Al-substituted Cu9In4 (6 of 16 In sites) / DFT (r2SCAN) (remark: it fails the test of stability) / volume change on formation from the elements -7.67 % / ΔH_f -0.1003 eV/atom / energy above competing phases 0.011 eV/atom